Computed values

Crystal & Space group & System & Functional & Work function φ [eV] \\
\hline
Au2 Ge2 Mg1 Sr1 & P-3m1 & (11-20) facet, 11.1 Å thick film & DFT (r2SCAN) & 3.90 \\
LaIrGe & I41md & (101) surface, ending in half a plane of La over Ge & DFT (r2SCAN) & 3.68 \\
ε-Fe$_5$Al$_8$ & - & (100) facet, outermost layer 4 Al, subsurface 2 Fe & DFT (r2SCAN) & 4.06 \\
Ge1 Li1 & I4$_1$/amd & (001) facet, outermost layer Li, subsurface Ge & DFT (r2SCAN) & 3.38 \\
Dy1 P1 Pt1 & P-6m2 & (10-10) facet, outermost layer P, subsurface Pt & DFT (r2SCAN) & 5.64 \\
As2 Sc3 & Pnma & (013) facet & DFT (r2SCAN) & 3.50 \\
SbTeSe & C2/m & (001) surface, ending in Te over Te & r2SCAN+rVV10 & 5.01 \\
Cu5 Pt7 & C2/m & (20-1) facet & r2SCAN+rVV10 & 5.16 \\
Li13 Sn5 & P-3m1 & (0001) facet, outermost layer Li, subsurface Li and Sn & DFT (r2SCAN) & 2.79 \\
N1 Si3 Zr5 & P6$_3$/mcm & (11-22) facet, outermost layer Si, subsurface 2 Zr & DFT (r2SCAN) & 3.52 \\
Ag1 Al1 Zn1 & P-3m1 & (10-12) facet & DFT (r2SCAN) & 4.34 \\
PaTe5 & Cmcm & (041) surface & r2SCAN+rVV10 & 4.70 \\
Ta4CoP & P4/mcc & (101) surface, 5.7 Å film & DFT-PBEsol & 4.22 \\
C2 Co1 Y1 & Amm2 & (011) facet, outermost layer a half layer of Y, subsurface Co & DFT (r2SCAN) & 2.61 \\
Cr3 Ir1 N1 & Pm-3m & (111) facet, outermost layer N, subsurface Cr$_3$Ir & DFT (r2SCAN) & 5.14 \\
As2 Mn3 O2 Sr2 & I4/mmm & (001) facet, outermost layer a half layer of Sr, subsurface MnO$_2$ & DFT (r2SCAN) & 2.36 \\
Ir1 Pt1 Sn2 Sr1 & P4/nmm & (001) facet, outermost layer Sr, subsurface Ir & DFT (r2SCAN) & 2.14 \\
MgCu5 & C2/m & (100) surface, 3.9 Å film & SG4 & 4.31 \\
ordered Ba$_{0.5}$Sr$_{0.5}$Mg & Fm-3m & (111) facet, outermost layer Sr, subsurface Mg & DFT (r2SCAN) & 2.48 \\
C15 YIr$_2$ & Fd-3m & (100) facet, outermost layer a half layer of Ir, subsurface Y & DFT (r2SCAN) & 3.94 \\
Ge2 Hf3 Ni1 & Pnma & (100) facet, 10.6 Å thick film & DFT (r2SCAN) & 4.26 \\
OsAl & Pm-3m & (221) surface & DFT-PBEsol & 4.89 \\
Ag1 As1 Ca1 & P-62m & (11-21) facet, outermost layer AgAs, subsurface Ca & DFT (r2SCAN) & 3.69 \\
L21 Co$_2$NbAl & - & (211) facet & r2SCAN+rVV10 & 3.98 \\